DFT results

r²SCAN predicts that Ag1 B9 Ba1 O15 (space group R3c) (calculated at 300 K) has a lattice thermal conductivity (a) of 1.0 W/(m K) and a lattice thermal conductivity (b) of 1.0 W/(m K).
r2SCAN+U gives Co1 Mg6 Mn1 O8 (space group P4/mmm) (calculated at 300 K) a lattice thermal conductivity of 26 W/(m K), an isotopically pure lattice thermal conductivity of 27 W/(m K), a lattice thermal conductivity in 100 nm grains of 12 W/(m K), a lattice thermal diffusivity of 7.7 mm²/s, an isochoric heat capacity of 3.33 MJ/(m³ K) and a heat capacity weighted anharmonic linewidth percent of frequency of 1.1.
r2SCAN+U predicts that tetragonal Ba₂CoSi₂O₇ (calculated at 600 K) has a lattice thermal conductivity (a) of 1.7 W/(m K), a lattice thermal conductivity (b) of 1.7 W/(m K) and a lattice thermal conductivity (c) of 1.4 W/(m K).
r²SCAN predicts that Ag2 Cu2 O6 Te1 (space group C2/m) (calculated at 600 K) has a lattice thermal conductivity (a) of 2.0 W/(m K), a lattice thermal conductivity (b) of 3.5 W/(m K) and a lattice thermal conductivity (c) of 3.0 W/(m K).